At the r2SCAN+SOC level, RhCu2Ga (P4/mmm, tetragonal) shows a cell volume V of 50.61 Å³, a number of atoms in the cell of 4 and a volume per atom of 12.65 Å³.

At the r2SCAN level, BaCuZnAs2 (I-4m2, tetragonal) shows a cell volume V (Z = 2) of 218.7 Å³.